* Cu₂Al₂SeTe₃ in Cm: DFT (PBEsol) volume of the conventional unit cell (32 atoms) 816.3 Å³, volume per atom 25.51 Å³
* MoSi2-type Au₂Al: DFT (r2SCAN) unit-cell volume (Z = 2) 98.33 Å³
* Cs₂InCl₅ in P4/mmm: DFT (PBEsol) cell volume (8 atoms) 278.4 Å³
* Cu₂ZnGeTe₂S₂ in Fmm2: SevenNet-0 (machine-learned potential) cell volume V (32 atoms) 745.9 Å³
* K₂Tl₈Se₅ in P1: r2SCAN+rVV10 unit cell volume 465.2 Å³, number of atoms in the cell 15, volume per atom 31.01 Å³
* MgZnSe₂ in P3m1: DFT (PBEsol) volume of the unit cell 97.03 Å³, number of atoms in the cell 4, volume per atom 24.26 Å³
* MnCoSi₄ in Cmce: DFT (r2SCAN) unit cell volume (Z = 8) 593.3 Å³
* Au₃Rh in Pm3̄m: PET-OMat-S (machine-learned potential) cell volume 67.67 Å³, number of atoms in the cell 4
* Tl₂TbScTe₄ in P2/m: r2SCAN+rVV10 unit cell volume (Z = 1) 261.3 Å³, volume per atom 32.66 Å³
* Ti₂WNi in Fm3̄m: DFT (PBEsol) unit cell volume 227.3 Å³, number of formula units Z 4, volume per atom 14.21 Å³
* SbNbO4 in C2/c: DFT (r2SCAN) unit cell volume (Z = 4) 313.7 Å³
* TiO₂ in P3₂21: GFN1-xTB (tight binding) unit cell volume (Z = 3) 153.2 Å³, volume per atom 17.02 Å³